formula  symmetry  functional  result
Ag1 Ga1 Sr1 Zn1  R3m  PET-OMat-S (machine-learned potential)  unit cell volume (hexagonal axes, Z = 3) 294.0 Å³
PON  P-62c  PBEsol  unit cell volume 265.7 Å³; number of atoms in the cell 18